DFT results

At the PBEsol level, monoclinic HgCu<sub>2</sub>GeS<sub>2</sub>Se<sub>2</sub> in C2, No. 5 shows a volume of the conventional unit cell of 336.6 Å³ and a number of formula units Z of 2.
According to r2SCAN, Co2IrPd7 in P4/mmm has a volume of the conventional unit cell (10 atoms) of 142.1 Å³.
At the r²SCAN+SOC level, tetragonal SnCu<sub>2</sub>Sc<sub>2</sub> in P4/mbm, No. 127 shows a volume of the conventional unit cell of 178.2 Å³ and a number of atoms in the cell of 10.
At the r²SCAN+rVV10 level, CeHCl2 in P63/mmc shows a volume of the conventional unit cell of 175.3 Å³ and a number of atoms in the cell of 8.
According to optB88-vdW, Ba3SrO4 in Pm-3m has a volume of the conventional unit cell of 164.0 Å³ and a number of formula units Z of 1.
At the r2SCAN level, rhombohedral Ge<sub>4</sub>S<sub>7</sub>Te in R3m, No. 160 shows a volume of the conventional unit cell (hexagonal axes) of 750.7 Å³ and a number of formula units Z of 3.
At the PBEsol level, tetragonal Ru<sub>4</sub>WTi<sub>3</sub> in P4/mmm, No. 123 shows a volume of the conventional unit cell (Z = 1) of 113.7 Å³.
According to PBEsol, tetragonal SnSrLi<sub>2</sub>S<sub>4</sub> in I-42m, No. 121 has a volume of the conventional unit cell (Z = 2) of 346.2 Å³.
At the r2SCAN level, cubic AlAgGe in F-43m, No. 216 shows a volume of the conventional unit cell (Z = 4) of 233.1 Å³.
According to PBEsol+D3(BJ), orthorhombic GaInNSb in Pmm2, No. 25 has a volume of the conventional unit cell (4 atoms) of 80.31 Å³ and a volume per atom of 20.08 Å³.
According to r2SCAN, tetragonal Mg<sub>5</sub>O<sub>2</sub>Te<sub>3</sub> in I-4m2, No. 119 has a volume of the conventional unit cell of 450.6 Å³ and a number of formula units Z of 2.
According to PBE, rhombohedral Ta<sub>4</sub>C<sub>3</sub> in R3m, No. 160 has a volume of the conventional unit cell (hexagonal axes) of 261.2 Å³ and a number of atoms in the cell of 21.
According to HSEsol, trigonal AlZnNi<sub>4</sub>Zr<sub>2</sub> in P-3m1, No. 164 has a volume of the conventional unit cell (8 atoms) of 112.0 Å³.
At the PET-OMat-S+D3(BJ) (machine-learned potential) level, tetragonal ordered Ge<sub>0.5</sub>Si<sub>0.5</sub>C in P-4m2, No. 115 shows a volume of the conventional unit cell of 44.22 Å³ and a number of atoms in the cell of 4.
According to r2SCAN, orthorhombic W<sub>2</sub>MoTa in Pmmm, No. 47 has a volume of the conventional unit cell (Z = 1) of 65.24 Å³.
At the PBEsol+D3(BJ) level, tetragonal InLuOSe<sub>2</sub> in P4/nmm, No. 129 shows a volume of the conventional unit cell (10 atoms) of 199.1 Å³ and a volume per atom of 19.91 Å³.